At the r2SCAN shifted to the HSE06 gap level, BaAsF5 [P-1] shows a refractive index at 589 nm (at 15° from a) of 1.56, a refractive index at 589 nm (at 26° from b) of 1.61 and a refractive index at 589 nm (at 24° from c) of 1.64.
According to r2SCAN+rVV10 shifted to the HSE06 gap, C<sub>15</sub>H<sub>14</sub>N<sub>2</sub>O<sub>3</sub> [C2/c, no. 15] has a refractive index at 589 nm (at 47° from a) of 1.54, a refractive index at 589 nm (along b) of 1.92 and a refractive index at 589 nm (at 34° from c) of 1.93.
According to r2SCAN shifted to the HSE06 gap, YScS<sub>3</sub> (yttrium scandium sulfide) [Pnma, no. 62] has a refractive index at 589 nm (along a) of 2.97, a refractive index at 589 nm (along b) of 3.05 and a refractive index at 589 nm (along c) of 3.01.
At the r2SCAN shifted to the HSE06 gap level, α-Cu<sub>7</sub>PSe<sub>6</sub> shows a refractive index at 589 nm (along a) of 3.64, a refractive index at 589 nm (along b) of 3.61 and a refractive index at 589 nm (along c) of 3.62.
According to r2SCAN shifted to the HSE06 gap, AgLiN<sub>2</sub>O<sub>6</sub> [C2/c, no. 15] has a refractive index at 589 nm (at 27° from c) of 1.51, a refractive index at 589 nm (along b) of 1.92 and a refractive index at 589 nm (at 42° from a) of 1.94.
According to r2SCAN+rVV10 shifted to the HSE06 gap, NaPbNpCl6 [P-31c] has a refractive index at 589 nm (across c) of 1.83 and a refractive index at 589 nm (along c) of 1.76.
At the r2SCAN shifted to the HSE06 gap level, scheelite-type ErNaO<sub>8</sub>W<sub>2</sub> [I-4, no. 82] shows a refractive index at 589 nm (across c) of 2.08 and a refractive index at 589 nm (along c) of 2.02.
According to r2SCAN shifted to the HSE06 gap, BaMg3(CO3)4 [R32] has a refractive index at 589 nm (across c) of 1.71 and a refractive index at 589 nm (along c) of 1.55.